SiO$_2$(100) (P4$_1$2$_1$2) on top of ZnTe(110)
functional: r2SCAN+rVV10
shortest distance across: 1.84 Å

I-42d CdSnP2(100) on P-4m2 AlInP2(001) [zincblende (100)], fit 4
functional: r2SCAN+rVV10
shortest distance across: 2.32 Å

Ni$_3$Si(100) on top of Y$_2$SiO$_5$(20$\bar{1}$)
functional: r2SCAN+rVV10
shortest distance across: 1.90 Å
interface dipole: 1.36 eV

TaN(10$\bar{1}$0) (P$\bar{6}$m2) on top of monoclinic ZrO$_2$(110)
functional: r2SCAN+rVV10
shortest distance across: 1.93 Å
interface dipole: 2.12 eV

I4/m Ti4O5(100) on I41/amd HfSiO4(100)
functional: r2SCAN+rVV10
shortest distance across: 2.02 Å
interface dipole: -0.862 eV

PdCu$_3$(111) on top of BeO(10$\bar{1}$0)
functional: r2SCAN+rVV10
shortest distance across: 2.08 Å
interface dipole: 0.778 eV

Hf$_3$AlN(021) on top of CaO(100), lattice match 2
functional: r2SCAN+rVV10
shortest distance across: 2.04 Å
interface dipole: 2.72 eV

Sb(0001) on top of LaFeO$_3$(110)
functional: r2SCAN+rVV10
shortest distance across: 2.14 Å
interface dipole: 0.43 eV

ZrW$_2$(100) on top of NbAs(001)
functional: r2SCAN+rVV10
shortest distance across: 2.42 Å

Ag(111) on top of Y$_6$WO$_{12}$(10$\bar{1}$1)
functional: r2SCAN+rVV10
shortest distance across: 2.32 Å
interface dipole: 2.20 eV

RuO$_2$(101) on top of monoclinic ZrO$_2$(110)
functional: r2SCAN+rVV10
shortest distance across: 2.04 Å
interface dipole: 0.769 eV

NiAl(110) on top of BAs(110)
functional: r2SCAN+rVV10
shortest distance across: 2.12 Å
interface dipole: -0.0460 eV